Calculated properties

With GGA-PBEsol, we obtain for FeMn2Te4 (C2/m, no. 12) a Mn-site bond length averaged over the 7 nearest neighbours of 2.696 Å.